crystal  space group  method  result
triclinic Mo$_{2}$Pd$_{4}$Pt$_{3}$  P$\bar{1}$  DFT (r2SCAN)  hull distance 62 meV atom⁻¹; atomisation energy per atom 5.14 eV per atom; total DOS at the Fermi energy 0.71 per eV per atom; γ$_{band}$ 15.03 mJ/(mol K²); volumetric mass density 14.79 g cm⁻³; ΔE$_{f}$ with SOC -0.170 eV per atom
Zr2Ru3NiSi3  Amm2  PBEsol+DMFT  coefficient of the T-linear term in the electronic heat capacity 14.373 mJ/(mol K²)